Calculated properties

## CaGa3 [Pm-3m]
PBEsol results
elastic constant C44: 42.07 GPa
Drude plasma energy (mean over directions): 7.460 eV
resistivity times mean free path, ρλ (mean over directions): 9.228 10⁻¹⁶ Ω m²
Poisson's ratio (Hill average): 0.202
longitudinal speed of sound in a polycrystal: 4.361 km/s
transverse speed of sound in a polycrystal: 2.666 km/s

## TaNbSn4 [I4/mcm]
r2SCAN results
resistivity times mean free path along worst axis: 23.1 ×10⁻¹⁶ Ω m²
spin polarisation of current: 17 %